DFT results

r2SCAN meta-GGA run on monoclinic Gd2MoO5 in P2_1/c, monoclinic finished: formation energy from the elements = -3.04 eV per atom
MACE-MPA-0 (machine-learned potential) run on MgZrCo4 in F-43m finished: formation energy from the elements = -0.20 eV per atom
r2SCAN meta-GGA run on cubic Ca6Sb2ON in Fm-3m, cubic finished: formation energy from the elements = -1.58 eV per atom
r²SCAN+rVV10 run on orthorhombic SnBiPS in Pmn2_1, orthorhombic finished: formation energy from the elements = -0.19 eV per atom